At the r²SCAN+rVV10 level, Ba$_2$ThAs$_2$Se (P$\bar{3}$m1) shows a density of 6.18 g/cc and a cohesive energy per atom of 5.11 eV/atom.

According to r2SCAN, CdAl$_4$N$_4$Te (R3m) has a density of 4.665 g/cc, an average nearest-neighbor distance ⟨d$_{NN}$⟩ of 2.005 Å, an a-axis lattice constant of 3.123 Å, a c lattice constant of 51.08 Å and an avg. NN distance at the N site (4 neighbors) of 1.921 Å.